Computed values

We ran LDA on B1 lanthanum monoselenide and found that its unit-cell volume (8 atoms) is 215.4 Å³ and its volume per atom is 26.92 Å³. When cubic Tl3TaO4 in No. 217 is calculated with r2SCAN+rVV10, the unit-cell volume is 315.0 Å³ and the number of formula units Z is 2.